Calculations on the scandium chromium hydride Sc2CrH6 [Fm-3m, no. 225] with r2SCAN yield a valence-band separation E_v1 − E_v2 of 0.00 eV.